Computed values

Crystal	Symmetry	Case	Functional	Remark	Result
HfSiS	P4/nmm, no. 129	-	r2SCAN	-	vib. free energy (50 K) 45 meV/atom; vib. free energy (100 K) 44 meV/atom; vib. free energy (200 K) 32 meV/atom; vib. free energy (298 K) 10 meV/atom; vib. free energy (600 K) -95 meV/atom; vib. free energy (1000 K) -293 meV/atom
HfSi₄C₅	P3m1, no. 156	-	r2SCAN+D3(BJ)	-	effective mass of electrons 0.98 m_0
RbKCl2	R-3m	-	r2SCAN+rVV10	-	hole effective mass in the ab plane 3.6 m_0; hole effective mass along the c axis 3.8 m_0
LaAu2Sb	Pmmn	-	r2SCAN	-	unscreened Drude plasma energy 3.55 eV; minimum Drude plasma frequency over polarization directions 2.93 eV; lowest plasmon energy 12.67 eV; −Re(ε)/Im(ε) at a wavelength of 633 nm 0.11; solar absorptivity of the opaque material 43 %; VLT (10 nm film) 29 %
BaSe₃	P4̄2₁m, no. 113	-	r2SCAN+rVV10 and r2SCAN	-	effective longitudinal optical phonon frequency 16 meV
PbAgCs₂F₆	Fm3̄m, no. 225	-	PBEsol	-	frequency of the lowest Γ-point optical mode (negative values denote imaginary frequencies) 49.89 1/cm
Al4Se4TeS	Pmm2	+3% biaxial strain in the (100) plane	M05-2X	-	calculated Eg 5.42 eV
HfTiRh2Sb2	Pm	-	r2SCAN	-	average volume per atom 19.8 Å³/atom
CoTiSi	P2₁/m, no. 11	-	r2SCAN	-	n(Ti 3d) per atom summed over filled states 3.0; mean energy of the filled titanium 3d states measured from the Fermi level -2.12 eV; n(Co 3d) per atom summed over filled states 8.0; mean energy of the filled cobalt 3d states measured from the Fermi level -2.15 eV; n(Si 3p) per atom summed over filled states 3.2; mean energy of the filled silicon 3p states measured from the Fermi level -3.67 eV
PbTiO3	C2/c	interstitial O, in the growth that favours it most	r2SCAN with HSE06 band edges	further charges may be stable	defect formation energy E^f for a mid-gap Fermi level 1.23 eV
amorphous LaNbO4 on 4H-SiC	-	-	r2SCAN	a learned potential made the glass	gate dielectric density 5.31 g/cm^3; high-frequency dielectric constant of the insulator 4.21
ZrIn₃F₇	P1, no. 1	-	r2SCAN+rVV10 and r2SCAN	signs depend on the cell's orientation	piezoelectric modulus e21 0.08 C/m2; piezoelectric modulus e22 0.99 C/m2; piezoelectric modulus e23 0.12 C/m2; piezoelectric modulus e24 0.13 C/m2; piezoelectric modulus e25 0.00 C/m2; piezoelectric modulus e26 0.35 C/m2
CsRbBiF6	P-31c	-	r2SCAN shifted to the HSE06 gap	-	n(0) 1.48; ε∞ 2.20; refractive index n (λ = 589 nm) 1.50; long-wavelength refractive-index anisotropy 0.019
AuLa₃SiS₇	P6₃, no. 173	-	r2SCAN shifted to the HSE06 gap	-	n(0) 2.57; ε∞ 6.61; refractive index n (λ = 589 nm) 2.74; long-wavelength refractive-index anisotropy 0.056; optical birefringence at 589 nm 0.057; direct absorption onset at α = 1 μm⁻¹ 3.09 eV
Rh3PdSi2	Pmc21	-	r2SCAN	-	ρλ along the worst axis 23.7 ×10⁻¹⁶ Ω m²
IrCuS₂	R3̄m, no. 166	-	r2SCAN	-	hole effective mass in the ab plane 1.0 m_0; hole effective mass along the c axis 0.58 m_0
Pd₄SrBa₃Te₄	C2, no. 5	(010) in-plane biaxial strain of +0.75%	PBEsol	-	ΔE vs. the undeformed cell 0.745 meV/atom; half-trace of the in-plane stress tensor (compression negative) 0.686 GPa
Fm3̄m palladium(110)/C2/m indium disilicate (110) interface	-	-	r2SCAN+rVV10	-	shortest interatomic distance across the interface 2.16 Å; interfacial dipole energy -0.529 eV
magnesium sulfide/ZnS₁₋ₓSeₓ (x = 0.8125), pseudomorphic on GaAs(001)	-	-	HSE06 + SOC	-	conduction band offset of ZnS₀.₁₈₇₅Se₀.₈₁₂₅ with respect to MgS -0.552 eV; valence band offset of MgS with respect to ZnS₀.₁₈₇₅Se₀.₈₁₂₅ -1.58 eV; calculated energy gap of MgS 4.53 eV; calculated energy gap of ZnS₀.₁₈₇₅Se₀.₈₁₂₅ 2.40 eV
Rh₂CrTiB₂	P6̄2m, no. 189	-	Meep, on r2SCAN	-	wire-grid polarizer extinction ratio at 365 nm 37.3 dB; optical transmission through the wire-grid polarizer (WGP) at 365 nm 66 %
MgSnAs₂O₈	C2/m, no. 12	-	r2SCAN	-	As a-axis RMS displacement at 298 K 0.067 Å; rms displacement of As along the b axis at 298 K 0.061 Å; u_rms,∥c(As, 298 K) 0.071 Å; O a-axis RMS displacement at 298 K 0.086 Å; rms displacement of O along the b axis at 298 K 0.087 Å; u_rms,∥c(O, 298 K) 0.083 Å
Fm3̄m tantalum nitride (100)/Fm3̄m calcium(100) interface	-	-	r2SCAN+rVV10	-	work per unit area to separate the interface into two free surfaces 1.39 J m⁻²; shortest interatomic distance across the interface 2.38 Å; Φ(TaN) − Φ(Ca) 0.249 eV
Zr₃LiTe₆	P3̄1m, no. 162	-	r2SCAN+rVV10, from the Fermi surface	-	mean intraband plasma frequency 2.63 eV
BaIn2As2	P21/m	-	r2SCAN+rVV10 shifted to the HSE06 gap	-	refractive index along the a axis at 589 nm 3.94; refractive index n along [010] at λ = 589 nm 4.33; RI (λ = 589 nm, ⊥ ab plane) 4.34
Pt₈Y₂P	Amm2, no. 38	-	r2SCAN	-	average partial charge on yttrium by Bader partitioning 1.94 e; average partial charge on platinum by Bader partitioning -0.52 e; average partial charge on phosphorus by Bader partitioning 0.28 e
rutile TiO₂	-	Ti vacancy	HSE06	sensitive to the host's soft mode	metastable E(-1/-2) - E_VBM 1.24 eV; metastable E_CBM - E(-1/-2) 2.15 eV; metastable E(-2/-3) - E_VBM 1.35 eV; metastable E_CBM - E(-2/-3) 2.03 eV; metastable E(-3/-4) - E_VBM 0.32 eV; metastable E_CBM - E(-3/-4) 3.07 eV
IrFe₂Ge	F4̄3m, no. 216	-	r2SCAN	-	n(Fe 3d) per atom summed over filled states 6.8; mean energy of the filled iron 3d states measured from the Fermi level -2.84 eV; n(Ir 5d) per atom summed over filled states 8.2; mean energy of the filled iridium 5d states measured from the Fermi level -3.75 eV; n(Ge 4s) per atom summed over filled states 1.4; mean energy of the filled germanium 4s states measured from the Fermi level -10.54 eV
RhCd₃O₆	R3̄, no. 148	-	HSE06	-	calculated Eg 0.29 eV
Al₃CuPd₄La₂	P4̄m2, no. 115	-	r2SCAN	-	shear modulus μ 19.6 GPa; modulus of elasticity 55.3 GPa; Poisson's ratio 0.41; ρ 7.25 g/cm^3; bulk modulus 103 GPa; A^U 1.1
P6₃/mmc tantalum disulfide (0001)/Fm3̄m nickel(111) interface	-	-	r2SCAN+rVV10	-	work per unit area to separate the interface into two free surfaces 2.07 J m⁻²; shortest interatomic distance across the interface 2.12 Å; Φ(TaS₂) − Φ(Ni) 1.09 eV
Ba2Pd3AgGa4	P-4m2	-	r2SCAN	-	n(Ba 5p) per atom summed over filled states 5.9; mean energy of the filled barium 5p states measured from the Fermi level -13.43 eV; n(Pd 4d) per atom summed over filled states 9.4; mean energy of the filled palladium 4d states measured from the Fermi level -3.13 eV; n(Ag 4d) per atom summed over filled states 9.7; mean energy of the filled silver 4d states measured from the Fermi level -5.33 eV
TlK₄Cl₅	Immm, no. 71	-	r2SCAN shifted to the HSE06 gap + SOC	-	refractive index along the a axis at 589 nm 1.70; refractive index n along [010] at λ = 589 nm 1.73; refractive index nc at 589 nm 1.70